With r²SCAN, we obtain for the Mg3O4Zn (1 1 0) surface (P4/mmm, no. 123) (terminated by Mg3O4Zn over Mg3O4Zn) a bulk CBM minus lowest unoccupied surface-state energy of 0.47 eV and a half the trace of the surface stress tensor (tensile positive) of 3.7 N/m.

Calculations on the B2Ba2ClO6Yb (1 0 -1) surface (P21/m, no. 11) (terminated by Ba (out of BaO) over O, O (out of BaO) and B) with r²SCAN yield a bulk CBM minus lowest unoccupied surface-state energy of 0.44 eV and a half the trace of the surface stress tensor (tensile positive) of 0.5 N/m.

Calculations on the (1 1 0) facet of groatite (CaH2Mn2NaO12P3) (terminated by O over NaMnO) with r2SCAN+U yield a bulk CBM minus lowest unoccupied surface-state energy of 0.56 eV and a half the trace of the surface stress tensor (tensile positive) of 1.4 N/m.

With r2SCAN+rVV10, we obtain for the (001) surface of Al2BiSb (I-42d) (ending in half a plane of Al over BiSb) a bulk CBM minus lowest unoccupied surface-state energy of 0.43 eV and a half the trace of the surface stress tensor (tensile positive) of 0.4 N/m.

Calculations on the (001) surface of MnHP2O7 (P21/c) (ending in Mn over HO4) with r2SCAN+U yield a bulk CBM minus lowest unoccupied surface-state energy of 0.19 eV and a half the trace of the surface stress tensor (tensile positive) of 0.6 N/m.

Calculations on the AlFeMgO4 (1 0 0) surface (P4122, no. 91) (terminated by half a layer of Fe over 2 O) with r2SCAN+U yield a bulk CBM minus lowest unoccupied surface-state energy of 0.15 eV and a half the trace of the surface stress tensor (tensile positive) of 0.6 N/m.

With r2SCAN+U, we obtain for the NiO6Ta2 (0 0 1) surface (P42/mnm, no. 136) (terminated by half a layer of NiO2 over TaO2) a bulk CBM minus lowest unoccupied surface-state energy of 0.30 eV and a half the trace of the surface stress tensor (tensile positive) of -0.1 N/m.

With r2SCAN+rVV10, we obtain for the Bi2In4S9 (1 0 1) surface (P21/m, no. 11) (terminated by Bi over S) a bulk CBM minus lowest unoccupied surface-state energy of 1.14 eV and a half the trace of the surface stress tensor (tensile positive) of 0.2 N/m.

With r2SCAN+U, we obtain for the Ba2NiO6Te (10-14) surface (R-3m, no. 166) (terminated by half a layer of Ba over O) a bulk CBM minus lowest unoccupied surface-state energy of 0.34 eV and a half the trace of the surface stress tensor (tensile positive) of 0.8 N/m.

With r²SCAN, we obtain for the (10-11) surface of Er(OH)3 (P63/m) (ending in half a plane of H over O, half a plane of H and O) (remark: 4f levels left out) a bulk CBM minus lowest unoccupied surface-state energy of 0.16 eV and a half the trace of the surface stress tensor (tensile positive) of 1.9 N/m.

Calculations on the InN7P4 (0 1 0) surface (Pmn21, no. 31) (terminated by In (out of InP2) over 2 N, 2 P (out of InP2) and 3 N) with r²SCAN yield a bulk CBM minus lowest unoccupied surface-state energy of 0.96 eV and a half the trace of the surface stress tensor (tensile positive) of -1.3 N/m.

Calculations on the β-BiF3 (0 0 1) surface (terminated by 2 F over F) with r²SCAN yield a bulk CBM minus lowest unoccupied surface-state energy of 0.17 eV and a half the trace of the surface stress tensor (tensile positive) of 0.0 N/m.